O8SiZr3 (Immm) by HSE06@PBE → computed minimum direct band gap 4.416 eV